Computed values

In3Cu5O4 (Pm) was studied in GGA-PBE, where its cell volume V (Z = 1) equals 201.7 Å³ and its volume per atom equals 16.80 Å³. Within SevenNet-0 (machine-learned potential), Ga3AsBi2 (P3m1) is found to have a cell volume V of 179.0 Å³, a number of formula units Z of 1 and a volume per atom of 29.83 Å³. GaAl2P3 (I-4m2) was studied in r2SCAN+D3(BJ), where its cell volume V (Z = 2) equals 244.0 Å³. Within PET-OMat-S (machine-learned potential), Ti2Ir2SiGe (P-6m2) is found to have a cell volume V of 89.61 Å³ and a number of formula units Z of 1.